rock-salt PbTe was studied in r2SCAN + SOC (remark: The undoped crystal's own electrons and holes change the coefficient by 10 μV/K or more up to 10¹⁸ per cm³ at 300 K, up to 10¹⁹ at 600 K and up to 10²⁰ at 900 K, and the second set's often at heavier doping and lower temperature too. Those values hang on the gap, and on giving electrons and holes the same relaxation time. r2SCAN usually makes a gap too narrow. HSE06 gives these bands a gap of 0.19 eV), where its thermopower of the undoped material at 300 K assuming DOS-proportional scattering equals -84 μV K⁻¹, its thermopower of the undoped material at 600 K assuming DOS-proportional scattering equals -87 μV K⁻¹ and its thermopower of the undoped material at 900 K assuming DOS-proportional scattering equals -72 μV K⁻¹.
Within r2SCAN + SOC, ZB GaAs (remark: The undoped crystal's own electrons and holes change the coefficient by 10 μV/K or more up to 10¹⁸ per cm³ at 900 K, and the second set's often at heavier doping and lower temperature too. Those values hang on the gap, and on giving electrons and holes the same relaxation time. r2SCAN usually makes a gap too narrow. HSE06 gives these bands a gap of 1.26 eV) is found to have a thermopower of the undoped material at 600 K assuming DOS-proportional scattering of -696 μV K⁻¹ and a thermopower of the undoped material at 900 K assuming DOS-proportional scattering of -457 μV K⁻¹.
beta′-As2Te3 in P21/m was studied in r2SCAN + SOC (remark: The undoped crystal's own electrons and holes change the coefficient by 10 μV/K or more up to 10¹⁹ per cm³ at 600 K and up to 10²⁰ at 900 K, and the second set's often at heavier doping and lower temperature too. Those values, of which some even have their sign reversed, hang on the gap, and on giving electrons and holes the same relaxation time. r2SCAN usually makes a gap too narrow. In the DFT code and without spin-orbit coupling, HSE06 gives these bands a gap of 0.62 eV), where its thermopower of the undoped material at 300 K assuming DOS-proportional scattering equals -254 μV K⁻¹, its thermopower of the undoped material at 600 K assuming DOS-proportional scattering equals -99 μV K⁻¹ and its thermopower of the undoped material at 900 K assuming DOS-proportional scattering equals -50 μV K⁻¹.
Ag2SiTe3 in Cc was studied in r2SCAN + SOC (remark: The undoped crystal's own electrons and holes change the coefficient by 10 μV/K or more up to 10¹⁸ per cm³ at 600 K and up to 10¹⁹ at 900 K, and the second set's often at heavier doping and lower temperature too. Those values hang on the gap, and on giving electrons and holes the same relaxation time. r2SCAN usually makes a gap too narrow. HSE06 gives these bands a gap of 0.94 eV), where its thermopower of the undoped material at 300 K assuming DOS-proportional scattering equals -927 μV K⁻¹, its thermopower of the undoped material at 600 K assuming DOS-proportional scattering equals -479 μV K⁻¹ and its thermopower of the undoped material at 900 K assuming DOS-proportional scattering equals -318 μV K⁻¹.
Within r2SCAN + SOC, Bi4SiSe7 in P-3m1 (remark: The undoped crystal's own electrons and holes change the coefficient by 10 μV/K or more up to 10¹⁹ per cm³ at 300 K, up to 10²⁰ at 600 K and up to 10²¹ at 900 K, and the second set's often at heavier doping and lower temperature too. Those values, of which some even have their sign reversed, hang on the gap, and on giving electrons and holes the same relaxation time. r2SCAN usually makes a gap too narrow. HSE06 gives these bands a gap of 0.22 eV) is found to have a thermopower of the undoped material at 300 K assuming DOS-proportional scattering of -172 μV K⁻¹, a thermopower of the undoped material at 600 K assuming DOS-proportional scattering of -88 μV K⁻¹ and a thermopower of the undoped material at 900 K assuming DOS-proportional scattering of -67 μV K⁻¹.
Within r2SCAN + SOC, AgCuHgSnTe4 in I-4 (remark: The undoped crystal's own electrons and holes change the coefficient by 10 μV/K or more up to 10²⁰ per cm³ at 300 K, up to 10²⁰ at 600 K and up to 10²⁰ at 900 K, and the second set's often at heavier doping and lower temperature too. Those values, of which some even have their sign reversed, hang on the overlap, and on giving electrons and holes the same relaxation time. r2SCAN can close a real gap. HSE06 gives these bands a gap of 0.11 eV) is found to have a thermopower of the undoped material at 300 K assuming DOS-proportional scattering of -56 μV K⁻¹, a thermopower of the undoped material at 600 K assuming DOS-proportional scattering of -65 μV K⁻¹ and a thermopower of the undoped material at 900 K assuming DOS-proportional scattering of -61 μV K⁻¹.
Within r2SCAN + SOC, Cu2CdGeSe4 in Pc (remark: The undoped crystal's own electrons and holes change the coefficient by 10 μV/K or more up to 10¹⁸ per cm³ at 300 K, up to 10¹⁹ at 600 K and up to 10²⁰ at 900 K, and the second set's often at heavier doping and lower temperature too. Those values, of which some even have their sign reversed, hang on the gap, and on giving electrons and holes the same relaxation time. r2SCAN usually makes a gap too narrow. HSE06 gives these bands a gap of 0.85 eV) is found to have a thermopower of the undoped material at 300 K assuming DOS-proportional scattering of -242 μV K⁻¹, a thermopower of the undoped material at 600 K assuming DOS-proportional scattering of -116 μV K⁻¹ and a thermopower of the undoped material at 900 K assuming DOS-proportional scattering of -81 μV K⁻¹.
Within HSE06 + SOC, Bi2OSe2 in P4/nmm is found to have a thermopower of the undoped material at 300 K assuming DOS-proportional scattering of -430 μV K⁻¹, a thermopower of the undoped material at 600 K assuming DOS-proportional scattering of -220 μV K⁻¹ and a thermopower of the undoped material at 900 K assuming DOS-proportional scattering of -154 μV K⁻¹.
Within r2SCAN + SOC, monoclinic CoSb2 in P21/c (remark: The undoped crystal's own electrons and holes change the coefficient by 10 μV/K or more up to 10²⁰ per cm³ at 300 K, up to 10²⁰ at 600 K and up to 10²¹ at 900 K, and the second set's often at heavier doping and lower temperature too. Those values, of which some even have their sign reversed, hang on the overlap, and on giving electrons and holes the same relaxation time. HSE06 gives these bands no gap) is found to have a thermopower of the undoped material at 300 K assuming DOS-proportional scattering of 56 μV K⁻¹, a thermopower of the undoped material at 600 K assuming DOS-proportional scattering of 58 μV K⁻¹ and a thermopower of the undoped material at 900 K assuming DOS-proportional scattering of 40 μV K⁻¹.
Within r2SCAN + SOC, Nd2BiN in P4/nmm (remark: The undoped crystal's own electrons and holes change the coefficient by 10 μV/K or more up to 10²⁰ per cm³ at 300 K, up to 10²¹ at 600 K and up to 10²¹ at 900 K, and the second set's often at heavier doping and lower temperature too. Those values, of which some even have their sign reversed, hang on the overlap, and on giving electrons and holes the same relaxation time. r2SCAN can close a real gap. In the DFT code and without spin-orbit coupling, HSE06 gives these bands no gap) is found to have a thermopower of the undoped material at 300 K assuming DOS-proportional scattering of -6 μV K⁻¹, a thermopower of the undoped material at 600 K assuming DOS-proportional scattering of -4 μV K⁻¹ and a thermopower of the undoped material at 900 K assuming DOS-proportional scattering of -6 μV K⁻¹.
Within r2SCAN + SOC, wurtzite InSb (remark: The undoped crystal's own electrons and holes change the coefficient by 10 μV/K or more up to 10¹⁹ per cm³ at 300 K, up to 10¹⁹ at 600 K and up to 10¹⁹ at 900 K, and the second set's often at heavier doping and lower temperature too. Those values, of which some even have their sign reversed, hang on the gap, and on giving electrons and holes the same relaxation time. r2SCAN can close a real gap. HSE06 gives these bands a gap of 0.12 eV) is found to have a thermopower of the undoped material at 300 K assuming DOS-proportional scattering of -67 μV K⁻¹, a thermopower of the undoped material at 600 K assuming DOS-proportional scattering of -43 μV K⁻¹ and a thermopower of the undoped material at 900 K assuming DOS-proportional scattering of -30 μV K⁻¹.
Rh2O3 in Pbcn was studied in r2SCAN + SOC (remark: The undoped crystal's own electrons and holes change the coefficient by 10 μV/K or more up to 10¹⁸ per cm³ at 600 K and up to 10¹⁹ at 900 K, and the second set's often at heavier doping and lower temperature too. Those values, of which some even have their sign reversed, hang on the gap, and on giving electrons and holes the same relaxation time. r2SCAN usually makes a gap too narrow. HSE06 gives these bands a gap of 2.53 eV), where its thermopower of the undoped material at 600 K assuming DOS-proportional scattering equals -733 μV K⁻¹ and its thermopower of the undoped material at 900 K assuming DOS-proportional scattering equals -515 μV K⁻¹.